Calculated properties

K2CaSnBr6 (#146) / r2SCAN+rVV10 / EFG Vzz (Ca): 0.33 ×10²¹ V/m² / asymmetry parameter η of the Ca EFG tensor: 0.00 / magnitude of the Ca quadrupole coupling constant: 0.327 MHz / highest nuclear quadrupole resonance frequency of calcium: 0.070 MHz / EFG Vzz (Sn): 0.76 ×10²¹ V/m² / asymmetry parameter η of the Sn EFG tensor: 0.00
RbMoSeO6 (#149), ε_[11-20] = +3%, uniaxial / HSE06 (remark: doubtful: the k-mesh, or the interpolation on it, may be too coarse) / electronic density of states near the Fermi level (within about 0.2 eV): 0.156 states/eV per atom
Cd4Zn2STe5 (#156) / PBEsol+SOC (remark: doubtful: it includes the strain energy of another functional's geometry) / formation enthalpy: -0.36 eV/atom
ScCoSi3 (I4mm) / r2SCAN / magnitude of the Co quadrupole coupling constant: 7.93 MHz / highest nuclear quadrupole resonance frequency of cobalt: 1.70 MHz
SrCa7Mn7TiO21 (#1) / r2SCAN+U / manganese 3d occupation number per atom: 4.9 / manganese 3d band centre (filled states only, Fermi level at zero): -4.36 eV / titanium 3d occupation number per atom: 2.1 / titanium 3d band centre (filled states only, Fermi level at zero): -4.41 eV / oxygen 2p occupation number per atom: 5.2 / oxygen 2p band centre (filled states only, Fermi level at zero): -3.58 eV
diiron carbide (#58) / PBEsol / resistivity at 300 K with current parallel to a: 19 uOhm cm / electrical resistivity along the b axis at 300 K: 17 uOhm cm / resistivity parallel to c at 300 K: 38 uOhm cm
TaW (#221), (100) slab, top layer Ta, then W / r2SCAN / vacuum work function: 4.01 eV
TaMn5Al4 (#123) / r2SCAN / crystallographic density Dx: 6.47 g/cc